- K2RbIrH6 (Fm-3m): PBEsol ν (Hill average) 0.284, v<sub>L</sub> (polycrystal) 3.400 km/s, transverse acoustic velocity v<sub>T</sub> in polycrystalline form 1.868 km/s, Debye temperature from elastic constants 251.2 K
- Cs<sub>2</sub>SrCdCl<sub>6</sub> (Fm-3m, cubic): HSE06 ν (Hill average) 0.310, v<sub>L</sub> (polycrystal) 3.502 km/s, transverse acoustic velocity v<sub>T</sub> in polycrystalline form 1.837 km/s, Debye temperature from elastic constants 190.8 K
- cubic perovskite NaTaO<sub>3</sub>: HSE06 ν (Hill average) 0.261, v<sub>L</sub> (polycrystal) 7.508 km/s, transverse acoustic velocity v<sub>T</sub> in polycrystalline form 4.272 km/s, Debye temperature from elastic constants 613.4 K
- Ti<sub>7</sub>AlN<sub>2</sub> (Fm-3m, cubic): PBEsol ν (Hill average) 0.295, v<sub>L</sub> (polycrystal) 7.797 km/s, transverse acoustic velocity v<sub>T</sub> in polycrystalline form 4.205 km/s, Debye temperature from elastic constants 581.8 K
- Ru2AlNi (Pmm2): PBEsol ν (Hill average) 0.311, v<sub>L</sub> (polycrystal) 6.352 km/s, transverse acoustic velocity v<sub>T</sub> in polycrystalline form 3.324 km/s, Debye temperature from elastic constants 473.3 K
- Ta3Cu (Pm-3n): LDA ν (Hill average) 0.322, v<sub>L</sub> (polycrystal) 4.552 km/s, transverse acoustic velocity v<sub>T</sub> in polycrystalline form 2.331 km/s, Debye temperature from elastic constants 309.5 K
- Pb<sub>4</sub>Po<sub>3</sub>Te (Pm-3m, cubic): HSE06 ν (Hill average) 0.243, v<sub>L</sub> (polycrystal) 2.845 km/s, transverse acoustic velocity v<sub>T</sub> in polycrystalline form 1.658 km/s, Debye temperature from elastic constants 165.6 K
- purple plague (AuAl<sub>2</sub>) (Fm-3m, cubic): WC ν (Hill average) 0.341, v<sub>L</sub> (polycrystal) 4.589 km/s, transverse acoustic velocity v<sub>T</sub> in polycrystalline form 2.257 km/s, Debye temperature from elastic constants 285.9 K [experiment: Debye temperature 297 K (CaF2 type, calorimetric, from 1.4-4.2 K heat capacity, low-temperature calorimetry)]